DFT results

Formula, Symmetry, Case, Theory, Result
CeCoIrGe2, I-4m2, -, PET-OMat-S (machine-learned potential), lowest optical phonon frequency at Γ (imaginary shown as negative) 106.3 cm-1
hexagonal Sn3Ag2Sr, P6/mmm, -, r²SCAN, lowest optical phonon frequency at Γ (imaginary shown as negative) 17.47 cm-1
tetragonal tantalum arsenide, I4_1md, uniaxial [001] strain of +0.5%, GGA-PBEsol, lowest optical phonon frequency at Γ (imaginary shown as negative) 124.9 cm-1
orthorhombic NaRbH2I4, I222, -, HSE, lowest optical phonon frequency at Γ (imaginary shown as negative) 27.09 cm-1
orthorhombic NaSe3, Imm2, -, SevenNet-0 (machine-learned potential), lowest optical phonon frequency at Γ (imaginary shown as negative) 34.52 cm-1
Sc6Sn2N, P-3m1, -, GGA-PBEsol, lowest optical phonon frequency at Γ (imaginary shown as negative) 106.7 cm-1; phonon-induced electrical resistivity parallel to the basal plane at room temperature 52.81 μΩ cm; phonon resistivity ρ_ph parallel to c at room temperature 104.8 μΩ cm; total EPC strength λ 0.755; electronic mean free path at room temperature 3.128 nm
trigonal K2FrF3, P-3m1, uniaxial [0001] strain of +2.4%, GGA-PBEsol, lowest optical phonon frequency at Γ (imaginary shown as negative) 48.33 cm-1; average high-frequency dielectric constant 2.295; orientationally averaged refractive index in the long-wavelength limit 1.515; extraordinary minus ordinary refractive index -0.036
Sn2TiS6, P-31m, -, DFT-LDA, lowest optical phonon frequency at Γ (imaginary shown as negative) -61.80 cm-1
PdNiIn, P4/nmm, -, SevenNet-l3i5 (machine-learned potential), lowest optical phonon frequency at Γ (imaginary shown as negative) 45.49 cm-1
cubic perovskite CsMgCl3, Pm-3m, -, B3PW91, lowest optical phonon frequency at Γ (imaginary shown as negative) 77.89 cm-1
tetragonal In2Cu2NiAuHf2, P-4m2, -, HSE, lowest optical phonon frequency at Γ (imaginary shown as negative) 55.12 cm-1
cubic GaCoRuHf, F-43m, -, HSE, lowest optical phonon frequency at Γ (imaginary shown as negative) 186.2 cm-1
monoclinic RhBiI6, C2, uniaxial [100] strain of -0.75%, SevenNet-l3i5+D3(BJ) (machine-learned potential), lowest optical phonon frequency at Γ (imaginary shown as negative) 29.90 cm-1
monoclinic Tl3OCl, C2/m, -, r²SCAN+rVV10, lowest optical phonon frequency at Γ (imaginary shown as negative) 22.71 cm-1
cubic Cu2YAl, Fm-3m, -, r²SCAN, lowest optical phonon frequency at Γ (imaginary shown as negative) 109.2 cm-1
hexagonal zinc telluride, P6_422, [0001]–[1-100] shear strain: +6.75%, HSE, lowest optical phonon frequency at Γ (imaginary shown as negative) 49.55 cm-1
monoclinic In2Li2STe3, C2, -, MACE-MPA-0 (machine-learned potential), lowest optical phonon frequency at Γ (imaginary shown as negative) 52.80 cm-1
trigonal Co2ZrP2, P-3m1, at a pressure of 3 GPa, HSE, lowest optical phonon frequency at Γ (imaginary shown as negative) 186.6 cm-1
Cu3AgCl4, I-42m, +0.8% biaxial strain in the (001) plane, HSE, lowest optical phonon frequency at Γ (imaginary shown as negative) 36.08 cm-1
trigonal RhCaO6Cl, P312, -, SevenNet-0 (machine-learned potential), lowest optical phonon frequency at Γ (imaginary shown as negative) -204.2 cm-1
BaLi2AgZn, I4mm, -, r²SCAN, lowest optical phonon frequency at Γ (imaginary shown as negative) 75.34 cm-1
trigonal Sn2HfTe6, P-3m1, "biaxial ε_∥ = -1%, (0001) plane", rVV10, lowest optical phonon frequency at Γ (imaginary shown as negative) 13.50 cm-1
tetragonal Al2Co2Ti, I4/mmm, at a pressure of 2 GPa, GGA-PBEsol, lowest optical phonon frequency at Γ (imaginary shown as negative) 165.8 cm-1
hexagonal Te2Se, P6_3mc, uniaxial [1-100] strain of +1%, DFT-LDA, lowest optical phonon frequency at Γ (imaginary shown as negative) 28.02 cm-1